Computed values

formula & symmetry & functional & Fermi-level density of states [per eV per atom] \\
\hline
V2CrIr9 & P4/mmm & r2SCAN & 0.64 \\